{"compound": "tetragonal double perovskite Sr2GaSbO6", "system": "n-type carriers", "method": "HSE06 with spin–orbit coupling", "peak thermoelectric power factor per relaxation time at 300 K [×10¹⁰ W/(m K² s)]": 2.2, "peak thermoelectric power factor per relaxation time at 600 K [×10¹⁰ W/(m K² s)]": 6.2, "peak thermoelectric power factor per relaxation time at 900 K [×10¹⁰ W/(m K² s)]": 11}